Calculated properties

Within r2SCAN+rVV10 shifted to the HSE06 gap, C13H10BrNO2 (P-1) is found to have a long-wavelength index of refraction of 1.89, an ion-clamped dielectric constant of 3.58, a real refractive index (589 nm) of 2.00, an optical anisotropy Δn in the long-wavelength limit of 0.607, a birefringence (λ = 589 nm) of 0.755 and a V-number of 9.8. Within r2SCAN+rVV10 shifted to the HSE06 gap, rhombohedral HgIn<sub>2</sub>NpBr<sub>6</sub> (R3, no. 146) is found to have a long-wavelength index of refraction of 2.14, an ion-clamped dielectric constant of 4.60, a real refractive index (589 nm) of 2.06, an optical anisotropy Δn in the long-wavelength limit of 0.142, a birefringence (λ = 589 nm) of 0.053 and a direct absorption onset at α = 1 μm⁻¹ of 1.56 eV. orthorhombic RbLaMgS<sub>3</sub> (Cmcm, no. 63) was studied in r2SCAN+rVV10 shifted to the HSE06 gap, where its long-wavelength index of refraction equals 2.05, its ion-clamped dielectric constant equals 4.22, its real refractive index (589 nm) equals 2.13, its optical anisotropy Δn in the long-wavelength limit equals 0.110, its birefringence (λ = 589 nm) equals 0.128 and its V-number equals 18. Ba2HgSb2 (Cmc21) was studied in r2SCAN+rVV10 shifted to the HSE06 gap, where its long-wavelength index of refraction equals 3.58, its ion-clamped dielectric constant equals 12.8, its real refractive index (589 nm) equals 4.33, its optical anisotropy Δn in the long-wavelength limit equals 0.265, its birefringence (λ = 589 nm) equals 0.319 and its direct absorption onset at α = 1 μm⁻¹ equals 0.67 eV.